At the r²SCAN level, Sc4PTe2S in P2/m, #10 shows a bulk modulus B0 of 83 GPa.
At the PET-MAD-S 1.6 (machine-learned potential) level, ZnK2MgH2F4 in I4/mmm, #139 shows a θD from elastic constants of 448.3 K.
According to r²SCAN, ZnCN2 in I-42d, #122 (remark: signs depend on the cell's orientation) has a piezoelectric strain tensor component d14 of -5.9 pC/N and a piezoelectric strain tensor component d36 of -12.5 pC/N.
At the r²SCAN level, Al5IrLa in P4/mmm, #123 shows a calculated bandgap energy of 0.00 eV.
According to r2SCAN+rVV10 shifted to the HSE06 gap, SiAsS3 in C2/m, #12 has a refractive index extrapolated to infinite wavelength of 2.89, an ε_inf of 8.33, a refractive index at a wavelength of 589 nm of 3.22, a static electronic birefringence of 0.527, an optical birefringence at 589 nm of 0.692 and a direct absorption onset at α = 1 μm⁻¹ of 2.62 eV.
According to PET-OMat-S (machine-learned potential), AlCo4Mn2Ge in P4/mmm, #123 (1 + 1 superlattice) has an arithmetic mean of the Voigt and Reuss shear moduli of 104.5 GPa, a polycrystalline Young's modulus (Hill) of 270.2 GPa, a Poisson's ratio (Voigt–Reuss–Hill average) of 0.293, a longitudinal wave speed cL in a polycrystal of 6.705 km s⁻¹, an isotropic aggregate VS of 3.628 km s⁻¹ and a θD from elastic constants of 531.9 K.
At the r²SCAN level, Y4PdAg in F-43m shows an unscreened free-carrier plasma energy ħω_p of 1.24 eV, a lowest bulk plasmon energy of 11.76 eV, a plasmonic figure of merit −ε′/ε″ at 633 nm of 0.02, an opaque-surface solar absorptance α_sol of 43 %, a luminous transmittance T_lum for a 10 nm thin film of 22 % and an avg. Im ε_inter for λ from 800 to 2500 nm of 34.
At the r2SCAN+rVV10 with HSE06 band edges level, a Se antisite on the Te site (Se_{Te}) in ordered ZnTe0.5Se0.5 in I-42d, #122 (in the growth that favours it most) shows a defect formation energy at the valence band maximum (q = 0) of 0.03 eV.